## Ca4Ag3Au in P4/mmm
r2SCAN results
interband contribution to ε_2 at 3 eV: 4.2
interband contribution to ε_2 at 5 eV: 3.2

## monoclinic CeZnB5O10 in P21/c
r2SCAN+U results
electron effective mass: 40.00 mₑ

## TiSe in P-6m2
HISS+SOC results
lowest zone-center optical phonon frequency (negative if imaginary): 267.9 cm-1

## IrGaAl4 in I41/amd
r2SCAN results
unscreened intraband plasma energy: 5.53 eV
minimum unscreened ħω_p over polarizations: 5.42 eV
lowest plasmon frequency: 16.67 eV
plasmonic figure of merit −ε′/ε″ at 633 nm: 0.14
α_s (opaque sample): 36 %
daylight transmittance of a 10 nm film: 39 %

## AlPO4 in P21
r2SCAN results
remark: signs depend on the cell's orientation
piezoelectric strain coefficient d34: -5.9 pC/N
piezoelectric strain coefficient d36: 0.2 pC/N

## rhombohedral Tl3AsSe3 (thallium arsenic selenide) in R3m
PET-MAD-S 1.6 (machine-learned potential) results
remark: without LO-TO splitting
highest phonon wavenumber at q = 0 (without LO–TO splitting): 237 cm-1

## Y2(CO3)3 in I213, O vacancy
HSE06 results
(+2/+1) level relative to the valence band maximum: 2.96 eV
(+2/+1) level's depth below the conduction band minimum: 4.77 eV
(+1/0) level relative to the valence band maximum: 3.28 eV
(+1/0) level's depth below the conduction band minimum: 4.45 eV
(0/-1) level relative to the valence band maximum: 6.63 eV
(0/-1) level's depth below the conduction band minimum: 1.10 eV

## orthorhombic Ca3Co2O7 in Cmc21
r2SCAN+U results
bulk-to-shear modulus ratio: 2.28
P-wave velocity V_P: 7.30 km/s
transverse acoustic velocity: 3.84 km/s
mean sound velocity v_m: 4.30 km/s
Θ_D: 578 K
minimum lattice thermal conductivity κ_min: 1.7 W m⁻¹ K⁻¹

## Sr2GaSnN in P21/m
HSE06 results
computed lowest direct bandgap: 0.92 eV
computed fundamental gap including spin–orbit effects: 0.12 eV

## orthorhombic InGaS2Se in Cmc21
HSE06+D3(BJ) results
strong optical absorption onset E_onset at 10 μm⁻¹: 3.418 eV
reflectance R at λ = 589 nm: 21.36 %
refractive index n (λ = 589 nm): 2.719
extinction coefficient at 589 nm: 0.000
refractive index n (λ = 193 nm): 2.805
extinction coefficient at 193 nm: 1.735

## BeO(0001)A on a GdScO3(110) substrate
r2SCAN+rVV10 with HSE06 band edges results
remark: 4f levels left out
VBO (film − the substrate): -0.76 eV
CBO (film − the substrate): 2.55 eV

## monoclinic AgWO4 in P2/c
r2SCAN results
Ag-projected spin moment magnitude from a calculation with spin-orbit coupling: 0.40 Bohr magnetons